RhNi2Mg2O6 (#12) by r2SCAN+U -> volume 10 Å³ per atom